{"formula": "ordered CaZnSi0.5Ge0.5", "sg": "P-6m2, No. 187", "xc": "LDA", "lowest optical-branch frequency at the BZ center (negative for an imaginary mode) [cm-1]": 50.76}
{"formula": "PbGeTeO6", "sg": "P312, No. 149", "xc": "HSE06", "computed electronic band gap [eV]": 3.45}